Simulation summary

* Co4 Y11 Zn9 [Cmmm, No. 65]: r2SCAN Fermi-level DOS projected onto Y 4d orbitals (per eV per Y atom) 0.75, Fermi-level DOS projected onto Co 3d orbitals (per eV per Co atom) 0.22, Fermi-level DOS projected onto Zn 3d orbitals (per eV per Zn atom) 0.012
* Ag1 Am1 Ra1 S3 [C2/m, No. 12]: r2SCAN+rVV10 Fermi-level DOS projected onto Ag 4d orbitals (per eV per Ag atom) 0.042, Fermi-level DOS projected onto Ra 6d orbitals (per eV per Ra atom) 0.051, Fermi-level DOS projected onto Am 6d orbitals (per eV per Am atom) 0.033, Fermi-level DOS projected onto Am 5f orbitals (per eV per Am atom) 1.56, Fermi-level DOS projected onto S 3p orbitals (per eV per S atom) 0.18
* TiCr2 [Fd-3m]: r2SCAN Fermi-level DOS projected onto Ti 3d orbitals (per eV per Ti atom) 0.30, Fermi-level DOS projected onto Cr 3d orbitals (per eV per Cr atom) 0.47
* Co2 Cu1 Pd6 [Fmmm, No. 69]: r2SCAN Fermi-level DOS projected onto Co 3d orbitals (per eV per Co atom) 0.47, Fermi-level DOS projected onto Pd 4d orbitals (per eV per Pd atom) 0.41, Fermi-level DOS projected onto Cu 3d orbitals (per eV per Cu atom) 0.19
* La2 Pt1 Te1 [R-3m, No. 166]: r2SCAN+rVV10 Fermi-level DOS projected onto La 5d orbitals (per eV per La atom) 0.52, Fermi-level DOS projected onto La 4f orbitals (per eV per La atom) 0.061, Fermi-level DOS projected onto Pt 5d orbitals (per eV per Pt atom) 0.033, Fermi-level DOS projected onto Te 5s orbitals (per eV per Te atom) 0.010, Fermi-level DOS projected onto Te 5p orbitals (per eV per Te atom) 0.078
* Cu1 Ir1 Mg4 [I422, No. 97]: r2SCAN Fermi-level DOS projected onto Ir 5d orbitals (per eV per Ir atom) 0.23, Fermi-level DOS projected onto Cu 3d orbitals (per eV per Cu atom) 0.020
* Ca1 Ge3 La2 Pt4 [P-4m2, No. 115]: r2SCAN Fermi-level DOS projected onto Ca 3d orbitals (per eV per Ca atom) 0.24, Fermi-level DOS projected onto La 5d orbitals (per eV per La atom) 0.69, Fermi-level DOS projected onto La 4f orbitals (per eV per La atom) 0.11, Fermi-level DOS projected onto Pt 5d orbitals (per eV per Pt atom) 0.31, Fermi-level DOS projected onto Ge 4s orbitals (per eV per Ge atom) 0.046, Fermi-level DOS projected onto Ge 4p orbitals (per eV per Ge atom) 0.51